Simulation summary

| Formula | Space group | Theory | Remark | Extinction coefficient at 589 nm |
|---|---|---|---|---|
| Ni4Si | Cmmm | r²SCAN | doubtful: two programs disagree under PBEsol | 3.395 |